First-principles data

| formula | symmetry | functional | result |
|---|---|---|---|
| MoPd14Cu | P4/mmm, no. 123 | r²SCAN | principal EFG component V_zz at the Cu site 1.25 ×10²¹ V/m²; EFG asymmetry (Cu) 0.00; absolute value of the nuclear quadrupole coupling constant of copper 6.64 MHz; highest ν_NQR(Cu) 3.32 MHz |
| BeGaAlSe4 | I-4, no. 82 | r²SCAN | principal EFG component V_zz at the Se site -20.3 ×10²¹ V/m²; EFG asymmetry (Se) 0.54 |
| TiPt2Zn2 | Cmmm | r²SCAN | principal EFG component V_zz at the Ti site 1.17 ×10²¹ V/m²; EFG asymmetry (Ti) 0.81; absolute value of the nuclear quadrupole coupling constant of titanium 6.98 MHz; highest ν_NQR(Ti) 1.39 MHz; principal EFG component V_zz at the Zn site -2.67 ×10²¹ V/m²; EFG asymmetry (Zn) 0.50 |
| NaFe(SeO4)2 | C2/m | r2SCAN+U | principal EFG component V_zz at the Na site -0.90 ×10²¹ V/m²; EFG asymmetry (Na) 0.72; absolute value of the nuclear quadrupole coupling constant of sodium 2.27 MHz; highest ν_NQR(Na) 1.23 MHz; principal EFG component V_zz at the Fe site -2.68 ×10²¹ V/m²; EFG asymmetry (Fe) 0.78 |
| C16H12BrNO5S | P-1 | r2SCAN+rVV10 | principal EFG component V_zz at the N site -10.1 ×10²¹ V/m²; EFG asymmetry (N) 0.10; absolute value of the nuclear quadrupole coupling constant of nitrogen 4.98 MHz; highest ν_NQR(N) 3.86 MHz; principal EFG component V_zz at the S site 6.26 ×10²¹ V/m²; EFG asymmetry (S) 0.11 |
| CaPd5Si3 | Pnma, no. 62 | r²SCAN | principal EFG component V_zz at the Ca site 0.92 ×10²¹ V/m²; EFG asymmetry (Ca) 0.71; absolute value of the nuclear quadrupole coupling constant of calcium 0.905 MHz; highest ν_NQR(Ca) 0.184 MHz |
| Sr3Ni6Sb4As2 | Immm, no. 71 | r²SCAN | principal EFG component V_zz at the Sb site 22.7 ×10²¹ V/m²; EFG asymmetry (Sb) 0.15; absolute value of the nuclear quadrupole coupling constant of antimony 298 MHz; highest ν_NQR(Sb) 89.0 MHz; principal EFG component V_zz at the As site 12.7 ×10²¹ V/m²; EFG asymmetry (As) 0.41 |
| Li3Ac2InPb4 | P-4m2, no. 115 | r²SCAN | principal EFG component V_zz at the Ac site -8.07 ×10²¹ V/m²; EFG asymmetry (Ac) 0.69; principal EFG component V_zz at the In site -1.76 ×10²¹ V/m²; EFG asymmetry (In) 0.00; absolute value of the nuclear quadrupole coupling constant of indium 32.8 MHz; highest ν_NQR(In) 5.47 MHz |